CoBPO4(OH)2 [P3121] by r2SCAN+U → distance to the next valence band of its spin 0.00 eV, distance to the valence top of the other spin 0.19 eV
MnSnO4 [I41md] by r2SCAN+U → distance to the next valence band of its spin 0.29 eV
Li2MnIrO6 [C2] by r2SCAN+U → distance to the next valence band of its spin 0.26 eV
CoF8HfNa2 [#65] by r2SCAN+U → distance to the next valence band of its spin 0.67 eV, distance to the valence top of the other spin 0.68 eV
AsNiO6Ti [#163] by r2SCAN+U → distance to the next valence band of its spin 0.21 eV
AcMnO4 [#141] by r2SCAN+U → distance to the next valence band of its spin 0.21 eV
Br3O2Rb4 [#15] by r2SCAN+rVV10 → distance to the next valence band of its spin 0.00 eV, distance to the valence top of the other spin 0.45 eV
BiS2Sr4 [#63] by r2SCAN+rVV10 → distance to the next valence band of its spin 0.00 eV
FeNbNi2O6 [#146] by r2SCAN+U → distance to the next valence band of its spin 0.00 eV
MgNp3O12Tl2 [#12] by r2SCAN → distance to the next valence band of its spin 0.38 eV, distance to the valence top of the other spin 0.29 eV
InCrVF6 [P312] by r2SCAN+U → distance to the next valence band of its spin 0.00 eV, distance to the valence top of the other spin 1.99 eV
BaKO4Os [#107] by r2SCAN → distance to the next valence band of its spin 0.00 eV
BBaCuNdO5 [#100] by r2SCAN → distance to the next valence band of its spin 0.89 eV
Bi3MnS6 [#11] by r2SCAN → distance to the next valence band of its spin 0.15 eV
Cr3CsS3 [#176] by r2SCAN → distance to the next valence band of its spin 0.00 eV
CrVO5 [Pnma] by r2SCAN+U → distance to the next valence band of its spin 0.00 eV
1:2 ordered perovskite NiO9Sr3Ta2 by r2SCAN+U → distance to the next valence band of its spin 0.03 eV
CeYTe3 [Cmcm] by r2SCAN+rVV10 → distance to the next valence band of its spin 0.07 eV
CrS6ScY2 [#14] by r2SCAN → distance to the next valence band of its spin 0.11 eV
CeRb2S4Y [#10] by r2SCAN+rVV10 → distance to the next valence band of its spin 2.00 eV, distance to the valence top of the other spin 2.03 eV
Ca2MnNbO6 [#11] by r2SCAN+U → distance to the next valence band of its spin 0.01 eV
NpS8Tl3Y3 [#166] by r2SCAN+rVV10 → distance to the next valence band of its spin 0.22 eV
CeRb3Sc2Se6 [#12] by r2SCAN+rVV10 → distance to the next valence band of its spin 1.43 eV, distance to the valence top of the other spin 1.39 eV
SrZnIrO5 [C2/c] by r2SCAN → distance to the next valence band of its spin 0.00 eV